First-principles data

Compound & Functional & Metal–substrate distance [angstrom] \\
\hline
Bi(0001)–Ta$_3$N$_5$(110) (pseudobrookite type) interface & r2SCAN+rVV10 & 2.51 \\
Rh(001)–BaO-terminated BaSnO$_3$(001) (cubic perovskite type) interface & r2SCAN+rVV10 & 2.36 \\
Ir(111)–C-terminated WC(0001) (tungsten carbide type) interface & r2SCAN+rVV10 & 1.45 \\
RuAl(110)–MoN(0001) (δ-MoN type) interface & r2SCAN+rVV10 & 1.38 \\
Ag(111)–BeAl$_2$O$_4$(101) (olivine type) interface & r2SCAN+rVV10 & 1.78 \\
Pt(111) on YF3(010) (β-YF3 structure) & r2SCAN+rVV10 & 2.53 \\
Cu(111) on Sc2O3(110) (bixbyite structure) & r2SCAN+rVV10 & 2.03 \\
RuAl(110)–Zr-terminated SrZrO$_3$(010) (orthorhombic perovskite type) interface & r2SCAN+rVV10 & 1.62 \\
Ta(110)–AlF$_3$(01$\bar{1}$2) (rhombohedral trifluoride type) interface & r2SCAN+rVV10 & 1.62 \\
Rh(111)–Ta$_2$C(01$\bar{1}$1) (anti-CdI2 type) interface & r2SCAN+rVV10 & 2.08 \\
Au(111)–SnO$_2$(110) (rutile type) interface & r2SCAN+rVV10 & 1.96 \\
Rh(001)–YTaO$_4$($\bar{1}$11) (M′-fergusonite type) interface & r2SCAN+rVV10 & 1.86 \\